Calculated properties

Nb2NClF6 (space group Pma2) by r2SCAN+D4 → binding energy of chains 106 meV/Å